Computed values

Within r²SCAN+rVV10, Ni2VTe3 (P21/m, no. 11) is found to have a unit cell volume (Z = 2) of 263.5 Å³.

Within r2SCAN, DyAl3C3 (P63/mmc, no. 194) is found to have a unit cell volume (14 atoms) of 174.6 Å³.

PbSiC2 (P63mc, no. 186) was studied in PET-OMat-S+D3(BJ) (machine-learned potential), where its unit cell volume (8 atoms) equals 112.4 Å³.

Within HISS, BaSb2O6 (C2/m) is found to have a volume of the conventional unit cell (18 atoms) of 284.0 Å³.